Computed values

Compound, Method, Remark, Valence band offset ΔE_v (positive if lower in GaSe) [eV]
GaSe/phosphorene bilayer, r²SCAN+rVV10 with HSE06 band edges, this method failed a lab check: barrier for holes, 0.988